{"compound": "AgAuLa₂", "space_group": "Pmc2₁", "method": "DFT (r2SCAN)", "elastic stiffness constant C11 [GPa]": 90.0, "elastic stiffness constant C12 [GPa]": 53.4, "elastic stiffness constant C13 [GPa]": 45.9, "elastic stiffness constant C22 [GPa]": 87.7, "elastic stiffness constant C23 [GPa]": 56.5, "elastic stiffness constant C33 [GPa]": 74.6}
{"compound": "BeP₄Si₂Zn", "space_group": "I4̄", "system": "silicon-on-beryllium antisite defect", "method": "r²SCAN with HSE06 band edges", "remark": "further charges may be stable", "number of unpaired electrons (q = +2)": 0.00, "number of unpaired electrons (q = +1)": 1}